Simulation summary

ZrHfSi$_{2}$O$_{8}$ [I$\bar{4}$m2] was studied in PET-OMAD-S (machine-learned potential), where its unit cell volume (24 atoms) equals 259.4 Å³ and its volume per atom equals 10.81 Å³.

Within DFT-r2SCAN, AgNi [P$\bar{6}$m2] is found to have a unit cell volume of 27.90 Å³ and a number of formula units Z of 1.

Au$_{2}$InSb [P4/mmm] was studied in PET-OMAD-S (machine-learned potential), where its unit cell volume (4 atoms) equals 90.06 Å³.

Au$_{2}$LaSi$_{2}$ [I4/mmm] was studied in DFT-PBE, where its unit cell volume (Z = 2) equals 197.9 Å³ and its volume per atom equals 19.79 Å³.

Within DFT-r2SCAN, GaAlSc$_{2}$N$_{4}$ [R3m] is found to have a cell volume V (hexagonal axes) of 242.5 Å³ and a number of atoms in the cell of 24.

Within DFT-PBEsol, SrBiSbO6 [P312] is found to have a volume of the conventional unit cell (Z = 1) of 137.6 Å³.

Sn$_{2}$La$_{4}$O [I4/mmm] was studied in DFT-r2SCAN, where its cell volume V (14 atoms) equals 420.7 Å³.

Hf$_{4}$CB [I4$_{1}$md] was studied in MS0, where its volume of the conventional unit cell equals 405.0 Å³, its number of formula units Z equals 4 and its volume per atom equals 16.87 Å³.

Ru$_{5}$ZrSc$_{4}$ [P4/mmm] was studied in DFT-PBEsol, where its unit-cell volume equals 160.9 Å³ and its number of formula units Z equals 1.

NbCu3Al2 [P63/mmc] was studied in DFT-HSE06, where its unit cell volume (Z = 2) equals 166.7 Å³.

ordered Hf$_{0.5}$Zr$_{0.5}$ [Pmma] was studied in r2SCAN+rVV10, where its conventional cell volume (4 atoms) equals 90.68 Å³.

Zr$_{3}$Sc [Pm$\bar{3}$m] was studied in r2SCAN+rVV10, where its unit cell volume equals 92.68 Å³ and its number of atoms in the cell equals 4.